DFT results

tetragonal Zr2PtCu [P4/mmm, no. 123] by DFT-PBEsol → volume of the conventional unit cell (4 atoms) 69.92 Å³
cubic perovskite LaGaO3 by DFT-HSE06 → cell volume (Z = 1) 58.05 Å³, volume per atom 11.61 Å³
monoclinic Th3NiAs6 [P2_1/m, no. 11] by DFT-r2SCAN → volume of the unit cell 449.6 Å³, number of formula units Z 2
tetragonal TiTaNbSi3 [I4mm, no. 107] by DFT-PBEsol → cell volume 196.8 Å³, number of atoms in the cell 12